DFT results

monoclinic GeTiO$_{4}$ in Cc by r2SCAN+D3(BJ)-ATM+SOC → unit cell volume 453.8 Å³, number of formula units Z 4